At the PBE level, WMoAl10 (P312, #149) shows a unit cell volume of 185.5 Å³ and a number of formula units Z of 1.
According to r²SCAN, Ni2CoSe3 (P63/mmc, #194) has a cell volume V of 197.2 Å³ and a number of formula units Z of 2.